rhombohedral Sc4Ni3Ga (R-3m) by r²SCAN => states at the Fermi level 0.53 per eV per atom
Ca7Al3N2 (Cmmm) by r²SCAN => states at the Fermi level 0.46 per eV per atom
monoclinic Y8NiAg2 (C2/m) by r²SCAN => states at the Fermi level 0.80 per eV per atom
hexagonal Ba2AgAuAs2 (P-6m2) by r²SCAN+rVV10 => states at the Fermi level 0.017 per eV per atom
trigonal Y2Ga7 (P-3m1) by r²SCAN => states at the Fermi level 0.29 per eV per atom
hexagonal ErPt2Sn (P63/mmc) by r²SCAN => states at the Fermi level 0.42 per eV per atom
orthorhombic HfTiRu (Imma) by r²SCAN => states at the Fermi level 0.86 per eV per atom
orthorhombic ordered Hf2.5Ti2.5Si3 (Amm2) by r²SCAN => states at the Fermi level 0.42 per eV per atom